DFT results

compound; space group; case; method; binding energy of one added C atom [eV]; volume that one added C atom takes up [Å³]; change of the cell's net moment with one C atom added [μB]
BaPtSi2; Pmmn; interstitial C; r2SCAN; -2.66; 14.5; 0.00